Within r²SCAN, ordered Mg$_{0.2}$Cd$_{0.8}$S (space group I$\bar{4}$) is found to have a largest principal value of the r2SCAN BTE lattice thermal conductivity tensor at 300 K of 8.31 W/(m·K).

LiMg2GaSe4 (space group Pmn21) (temperature: 300) was studied in r2SCAN+rVV10, where its largest principal value of the r2SCAN BTE lattice thermal conductivity tensor at 300 K equals 8.06 W/(m·K), its isotopically pure average lattice thermal conductivity at 300 K (r2SCAN, BTE) equals 7.52 W/(m·K), its four-phonon (4ph) share of scattering among the phonons responsible for heat transport at 300 K from the Peierls–Boltzmann equation in r2SCAN equals 12.9 %, its MFP below which phonons contribute 50% of κ$_{lat}$ at 300 K (r²SCAN, BTE) equals 99.4 nm, its κ$_{ph}$,a (300 K, r2SCAN BTE) equals 6.49 W/(m·K) and its lattice thermal conductivity along the b axis at 300 K (BTE, r2SCAN) equals 7.21 W/(m·K).

Within r²SCAN, MgGa$_{12}$O$_{19}$ (space group R$\bar{3}$) (temperature: 300) is found to have a largest principal value of the r2SCAN BTE lattice thermal conductivity tensor at 300 K of 7.05 W/(m·K), an isotopically pure average lattice thermal conductivity at 300 K (r2SCAN, BTE) of 7.02 W/(m·K), a four-phonon (4ph) share of scattering among the phonons responsible for heat transport at 300 K from the Peierls–Boltzmann equation in r2SCAN of 14.4 %, a MFP below which phonons contribute 50% of κ$_{lat}$ at 300 K (r²SCAN, BTE) of 65.0 nm, a κ$_{ph}$,a (300 K, r2SCAN BTE) of 7.05 W/(m·K) and a lattice thermal conductivity along the b axis at 300 K (BTE, r2SCAN) of 7.05 W/(m·K).

Within r²SCAN, Cs4Ge3Si (space group P-43n) (temperature: 300) is found to have a largest principal value of the r2SCAN BTE lattice thermal conductivity tensor at 300 K of 0.34 W/(m·K), an isotopically pure average lattice thermal conductivity at 300 K (r2SCAN, BTE) of 0.34 W/(m·K), a four-phonon (4ph) share of scattering among the phonons responsible for heat transport at 300 K from the Peierls–Boltzmann equation in r2SCAN of 7.7 %, a MFP below which phonons contribute 50% of κ$_{lat}$ at 300 K (r²SCAN, BTE) of 23.2 nm, a κ$_{ph}$,a (300 K, r2SCAN BTE) of 0.34 W/(m·K) and a lattice thermal conductivity along the b axis at 300 K (BTE, r2SCAN) of 0.34 W/(m·K).